- Ba(ClO4)2 (Fddd): r²SCAN+rVV10, averaged at 300 K average hole effective mass 8.00 m₀